DFT results

Crystal	Symmetry	Case	Method	Remark	Result
monoclinic CaS3O10	P21/c	electron self-trapping	r2SCAN meta-GGA	-	trapping energy 3.62 eV; level below conduction band 6.08 eV; distortion energy 2.46 eV; hopping barrier 1.40 eV
FeCo3Si8	Pm-3m	-	r2SCAN meta-GGA	-	bulk modulus 196 GPa
monoclinic Zr8Fe2Pd	C2/m	-	r2SCAN meta-GGA	-	log moment slope with log volume 5.60; hydrostatic bulk modulus 104 GPa
monolayer BiOI supported on Ta (100)	-	-	r2SCAN+rVV10 with HSE06 band edges	the sheet didn't stay whole; this method failed a lab check: a barrier's change between two contacts, against spectra	hole barrier 2.241 eV
rhombohedral Zr3NbN4	R-3m	-	r2SCAN meta-GGA	-	interband ε2 (3 eV) 1.6; interband ε2 (5 eV) 4.1
tetragonal Li2PbGeSe4	I-42m	-	rev-vdW-DF2	-	hole mass (harmonic mean over directions) 0.542 m_e; shear modulus (Hill average) 16.48 GPa; Young's modulus (Hill average) 43.02 GPa; elastic constant C11 66.69 GPa; elastic constant C12 25.83 GPa
orthorhombic CsCu2Br3	Cmcm	neutral Cu vacancy, in the copper-rich limit	r2SCAN+rVV10	-	unrelaxed formation energy -0.03 eV
Hf3TiS4Se4	-	sheet	EV93	-	electron affinity 4.9 eV
monoclinic Al3PAsSb	Cm	applied [010]–[001] shear of +2.25%	HSE06 hybrid DFT	-	lowest optical phonon at the zone centre (negative if imaginary) 54.60 cm⁻¹
monoclinic BiSbO4 (bismuth antimonate)	Cm	-	r2SCAN+D3(BJ)	-	formation energy -1.4 eV/atom
CsK4CuBi2	R-3m	-	HSE06 hybrid DFT	-	volume 40 Å³/atom
cubic Au3TaTe4	P-43m	-	mTASK	-	hole mass (harmonic mean over directions) 0.336 m_e